* Ca2Cu3AgGe4 in P-4m2: DFT (r2SCAN) σ_abs/V for a small spherical nanoparticle in water at λ = 400–700 nm 28 μm²/μm³, σ_abs/V for a small spherical nanoparticle in water at λ = 700–1350 nm 4.2 μm²/μm³
* SrMn4Cm3O12 in Pm: hybrid DFT (HSE06) calculated energy gap for one spin direction 4.49 eV
* TiRh2Al5 in Cm, under uniaxial strain of -1.6% in the [001] direction: HSE03+SOC calculated energy band gap 0.0 eV
* CsLiSnBr5Cl in P1: hybrid DFT (HSE06) mean atomic volume 38 Å³/atom